DFT results

PBEsol, at 300 K with vibrations, on the crystal relaxed again in that predicts that calcium stannate (CaSnO$_{3}$) (Pnma) has a unit cell volume (Z = 4) of 250.2 Å³.

PBE+D3(BJ) gives AlB$_{2}$Ga$_{3}$P$_{6}$ (P-6m2) a unit cell volume (12 atoms) of 213.0 Å³.

hybrid DFT (HSE06) gives WTiSi2C4 (P3m1) a unit cell volume of 92.56 Å³ and a number of formula units Z of 1.

DFT (r2SCAN) gives Heusler Ni2NbGa (Fm-3m) a unit cell volume (16 atoms) of 209.0 Å³.

DFT (r2SCAN) gives β-silicon carbide a unit cell volume (8 atoms) of 82.61 Å³.

RPBE predicts that zinc blende ZnS (F-43m) has a unit cell volume of 168.0 Å³ and a number of formula units Z of 4.

DFT (PBE) gives BaIrO$_{4}$Sr (I4mm) a unit cell volume of 209.8 Å³ and a number of formula units Z of 2.

PBE+D4 predicts that NiAs-type MgTe (P63/mmc) has a unit cell volume (Z = 2) of 105.0 Å³.

DFT (r2SCAN) predicts that potassium hexafluorogallate (K$_{3}$GaF$_{6}$) (Fm-3m) has a unit cell volume of 657.2 Å³, a number of formula units Z of 4 and a volume per atom of 16.43 Å³.

DFT (PBEsol) predicts that IMn$_{2}$P (R-3m) (remark: not the ground state) has a unit cell volume (hexagonal axes, Z = 3) of 207.6 Å³.

DFT (r2SCAN) gives AgCrO$_{8}$ScW (I-4m2) a unit cell volume of 317.1 Å³ and a number of formula units Z of 2.

r2SCAN+rVV10 predicts that Bi$_{2}$PdRb$_{2}$ (Cmcm) has a unit cell volume of 725.4 Å³ and a number of formula units Z of 4.

DFT (PBEsol) gives Ag$_{2}$AlCu$_{3}$ (P2/m) a unit cell volume of 82.03 Å³ and a number of atoms in the cell of 6.

SevenNet-0 (machine-learned potential) gives Li$_{2}$Rb$_{2}$SeTe (P4mm) a unit cell volume (6 atoms) of 179.7 Å³.

PET-MAD-S 1.6 (machine-learned potential) gives N$_{4}$Nb$_{2}$TaTi (P3m1) a unit cell volume of 82.89 Å³, a number of atoms in the cell of 8 and a volume per atom of 10.36 Å³.

DFT (r2SCAN) predicts that CsKSSe (P3m1) has a unit cell volume of 152.7 Å³ and a number of formula units Z of 1.

DFT (r2SCAN) predicts that HfZrTiAg (P4mm) has a unit cell volume of 79.20 Å³ and a number of formula units Z of 1.

hybrid DFT (HSE06) gives LaLiTe$_{2}$ (P3m1) a unit cell volume (4 atoms) of 138.4 Å³.

DFT (PBE) gives lanthanum fluoride (LaF$_{3}$) (Pnma) a unit cell volume (16 atoms) of 234.2 Å³.

DFT (r2SCAN) predicts that CoCuS$_{4}$ (P2$_{1}$/c) has a unit cell volume of 179.9 Å³ and a number of formula units Z of 2.

DFT (PBEsol) predicts that MgCd3Sn4O8 (P3m1) has a unit cell volume of 258.1 Å³ and a number of formula units Z of 1.

PBE+U gives La4CuMn3O12 (P-1) a unit cell volume of 246.8 Å³ and a number of atoms in the cell of 20.

EAM (force field) gives FePt$_{2}$Ti (I4/mmm) a unit cell volume of 114.9 Å³ and a number of formula units Z of 2.

PET-OMAD-S (machine-learned potential) predicts that ZrHg2Sb (I-4m2) has a unit cell volume (8 atoms) of 172.6 Å³.